Simulation summary

## Fe3Co3Pt2 (Pmm2)
r2SCAN results
net magnetic moment: 1.83 μB/atom

## ZrMg14Sc (P4/mmm, No. 123)
r2SCAN results
electrons per atom (filled shells, Sc 3d): 2.4
band centre from the Fermi level (filled shells, Sc 3d): -0.93 eV
electrons per atom (filled shells, Zr 4d): 4.1
band centre from the Fermi level (filled shells, Zr 4d): -1.14 eV

## NaKO (Cmmm, No. 65)
r²SCAN+D3(BJ) results
theoretical band gap: 1.14 eV

## hafnium zirconium aluminum oxynitride glass (Hf0.46Zr0.36Al0.18O1.56N0.233)
r²SCAN+rVV10 results
remark: a learned potential made the glass; this method failed its lab check; its conductivities tend to be low
Allen-Feldman thermal conductivity (100 K): 0.399 W/(m K)
Allen-Feldman thermal conductivity (150 K): 0.569 W/(m K)
Allen-Feldman thermal conductivity (200 K): 0.698 W/(m K)
Allen-Feldman thermal conductivity (250 K): 0.793 W/(m K)
Allen-Feldman thermal conductivity (400 K): 0.949 W/(m K)
Allen-Feldman thermal conductivity (500 K): 0.997 W/(m K)

## Pd3IrY2Ge4 (P4mm, No. 99)
r2SCAN results
interband ε2 (0.5 eV): 76
interband ε2 (0.75 eV): 52
interband ε2 (1 eV): 31
interband ε2 (1.25 eV): 24
interband ε2 (1.5 eV): 18
interband ε2 (2 eV): 9.8

## Rb2RhCl4F2 (C2/m)
r²SCAN+rVV10 results
theoretical band gap: 0.23 eV

## silicon aluminum oxynitride glass (Si0.62Al0.38O0.724N0.724)
r²SCAN+rVV10 results
remark: a learned potential made the glass
Cahill-Pohl minimum thermal conductivity at 300 K: 1.5 W/(m K)
Cahill-Pohl minimum thermal conductivity at high temperature: 2.0 W/(m K)
longitudinal speed of sound: 8.65 km/s
transverse speed of sound: 4.95 km/s

## W9C (P1, No. 1)
r2SCAN results
formation energy: 0.03 eV/atom